At the r²SCAN+rVV10 level, La4PSeS2 (P2/m) shows a Re(ε) at 633 nm of 0.46 and an imaginary part of the dielectric constant at a wavelength of 633 nm of 1.5.
At the r²SCAN+U level, BaSrCaFeO6 (F-43m) (remark: has imaginary modes; may be too low, without LO-TO splitting) shows a phonon cutoff frequency of 709 cm^-1.
According to r²SCAN + SOC, HfFe4B2 (P42/mnm) has a magnetic polarization J (spin only) of 1.29 T.
According to r²SCAN with HSE06 band edges, a Sn_Ge center in Ag2SnGeS4 (Pmn21, orthorhombic) has a ZPL energy for hole capture by the -2 charge state of 1.57 eV, a reorganization energy for hole capture by the q = -2 defect of 0.73 eV, a mean energy of the phonons coupled to hole capture by a centre of charge -2 of 14 meV, a lower-bound Huang-Rhys factor for capture of a hole by the defect with charge -2 of 52.4, a classical barrier ΔE_b for non-radiative hole capture in the -2 charge state of 0.24 eV and a photoluminescence peak energy for radiative recombination of a valence-band hole with the defect in charge state -2 of 0.84 eV.